First-principles data

formula  symmetry  case  functional  remark  result
RhIBr2  C2/m, monoclinic  -  r2SCAN+rVV10  -  calculated energy band gap 1.15 eV
calcite-type InBO3  R-3c  -  r2SCAN  -  B/G 2.26; longitudinal speed of sound 7.10 km s⁻¹; v_t 3.75 km s⁻¹; Debye sound velocity v_D 4.19 km s⁻¹; Θ_D 570 K; amorphous limit of the lattice thermal conductivity 1.7 W m-1 K-1
Hf6NiGaSb  P-6  partner: Mg(0001)  r2SCAN+rVV10  -  adhesion energy per unit area on Mg(0001) calculated with r2SCAN+rVV10 2.31 J/m2; adhesion-to-cohesion ratio for contact with magnesium (0001) at the r²SCAN-rVV10 level 1.63
TaNbReB4  Imm2  -  r2SCAN  -  volume per atom 10.1 Å^3/atom
InGa2P3  I-4m2  +2.4% biaxial strain in the (001) plane  HSE06  -  calculated energy band gap 1.79 eV
Sc-Ni-Zn-Bi compound ScNiZn3Bi4  Pm, monoclinic  -  r2SCAN+rVV10  -  ρ 8.98 g/cc; energy relative to competing phases 73 meV/atom; E_coh 2.92 eV/atom; N(E_F) 0.26 per eV per atom
β-zinc phosphate  -  -  r2SCAN+rVV10  -  shear modulus μ 38 GPa; elastic modulus 102 GPa
AlSi2P  R3m, rhombohedral  temperature: 300, grain: 20  r2SCAN+rVV10  -  κ_ph ∥ c (300 K, BTE, r2SCAN) 79.01 W m-1 K-1
In3Ga2AlP6  P-4m2  -  PBEsol  -  calculated direct band gap 1.127 eV
palladium gold oxide PdAuO2  C2/m, monoclinic  -  r2SCAN  -  average Bader charge of Pd 1.22 e; average Bader charge of Au 0.50 e; average Bader charge of O -0.86 e
La4IrPd  P21/m  -  r2SCAN  -  number of 4d electrons per palladium atom in filled states 9.2; mean energy of the filled palladium 4d states measured from the Fermi level -3.42 eV
magnesium thioaluminate  R-3m, rhombohedral  -  rev-vdW-DF2  -  magnetization M 0.00 Bohr magnetons per atom
Na3BS3  C2/c  -  r2SCAN  -  mean phonon frequency ⟨ω⟩ for Na atoms 146 cm⁻¹; mean phonon frequency ⟨ω⟩ for B atoms 610 cm⁻¹; mean phonon frequency ⟨ω⟩ for S atoms 226 cm⁻¹
Pm-3m FeCo(110) on R-3c IrF3(10-14)  -  -  r2SCAN+rVV10  -  closest atomic contact across the interface 1.96 Å; interface dipole potential -2.21 eV
Mg12Ca7Li2P12S2  P3m1, trigonal  -  HSE06  -  ρ 2.29 g/cc; energy relative to competing phases 12 meV/atom
PbMg2SiSb4  I-4, tetragonal  under biaxial strain of -0.8% in the (001) plane  PBEsol  -  frequency of the lowest Γ-point optical mode (negative values denote imaginary frequencies) 31.32 cm⁻¹
strontium tin sulfide Sr3SnS4  Pmmm, orthorhombic  -  HSE06  -  calculated minimum direct band gap 2.20 eV; calculated energy gap including spin-orbit interaction 1.93 eV; calculated direct band gap with SOC 2.05 eV
Au2GeBi2  P-1, triclinic  -  r2SCAN  -  zz component of the Ge electric-field-gradient tensor in its principal axis system 3.59 ×10²¹ V/m²; η of the EFG at Ge 0.92; magnitude of C_Q(Ge) 17.0 MHz; Ge NQR frequency ν_NQR (highest line) 2.63 MHz
calcium lanthanum titanium oxide CaLa2TiO6  R3, rhombohedral  same cell size and shape as CaLa2HfO6  HSE06+BSE  doubtful  lowest direct exciton binding energy 1.008 eV; E_opt (first bright exciton) 4.365 eV; n at 589 nm including e–h interaction 2.193
Cu-Zn-Ga compound Cu3ZnGa  Cmcm, orthorhombic  -  r2SCAN  -  resistivity–mean free path product along the worst axis 10.0 ×10⁻¹⁶ Ω m²
β-nickel pyroarsenate  C2/m, monoclinic  -  r2SCAN+U  -  Δa/a (%) per 1% ΔV/V 0.41; percent change in lattice parameter b per 1% change in volume 0.41; linear strain along c (%) per 1% increase in volume 0.24
Ti-Ta-Bi compound TiTaBi  P4/nmm, tetragonal  -  r2SCAN  -  volume per atom 19.7 Å^3/atom
calcium hafnium zirconium antimonide Ca2HfZrSb4  P2/m, monoclinic  -  r2SCAN+rVV10  -  shear modulus μ 35.6 GPa; elastic modulus 89.5 GPa; negative ratio of transverse to axial strain 0.26; ρ 6.26 g/cc; inverse volume compressibility 61.4 GPa; universal anisotropy index A^U 1.5
2H-gallium phosphide  -  Mn_Ga  r2SCAN with HSE06 band edges  -  N_unpaired (q = 0) 4; N_unpaired (q = -1) 5